formula & symmetry & theory & result \\
\hline
NbWTi2Te8 & Pmm2 & rev-vdW-DF2 & volume of the unit cell 318.9 Å³; number of formula units Z 1 \\
NiRuGe4 & I4/mcm & DFT (r2SCAN) & volume of the conventional unit cell (Z = 4) 360.5 Å³ \\
wurtzite CdTe & P63mc & Stillinger-Weber (force field) & cell volume 135.9 Å³; number of atoms in the cell 4; volume per atom 33.98 Å³ \\
calcium cerium zirconium oxide (CaCe$_{2}$ZrO$_{6}$) & R-3 & MACE-MPA-0 (machine-learned potential) & volume of the unit cell (hexagonal axes, Z = 3) 465.4 Å³ \\